Calculated properties

N₂₁Y₁₇Zr₂ in I4/mmm
functional: DFT (r2SCAN)
remark: the magnetic order is undecided
total moment μ_tot: 0.00 μB per formula unit

Ga₂Hf₂N₅Na in P6₃mc
functional: DFT (r2SCAN)
total moment μ_tot: 0.00 μB per formula unit

HoKSe₂ in R3̄m
functional: DFT (PBEsol)
remark: other calculations of this phase find no net moment
total moment μ_tot: 3.99 μB per formula unit

Li5Al10Nb3V2N20 in P21
functional: SCAN
total moment μ_tot: 0.00 μB per formula unit

Cu2Ta4O11 in C2/c
functional: DFT (r2SCAN)
total moment μ_tot: 0.00 μB per formula unit

Na2BiInTe4 in R-3m
functional: r2SCAN+rVV10
total moment μ_tot: 0.00 μB per formula unit

MnO₈ReTl₃ in Cm
functional: DFT (r2SCAN)
total moment μ_tot: 0.00 μB per formula unit

Mn₄Pd₅Sn₄ in P4̄3m
functional: DFT (r2SCAN)
total moment μ_tot: 16.39 μB per formula unit